First-principles data

| Crystal | Symmetry | System | Theory | Theoretical maximum gap around the Fermi energy [eV] | Theoretical energy gap between occupied and unoccupied states [eV] |
|---|---|---|---|---|---|
| LaCuS₂ | P2₁/c | Sb at the S position (3-fold site), sublattice concentration 1/16 | HSE06 hybrid DFT | 1.399 | 0.000 |